Simulation summary

trigonal Co$_6$PtGe$_4$ in P3m1 / PET-OMat-S (machine-learned potential) / unit cell volume (Z = 1) 146.3 Å³
hexagonal WRuSi$_2$ in P$\bar{6}$m2 / BEEF-vdW / unit cell volume (4 atoms) 58.48 Å³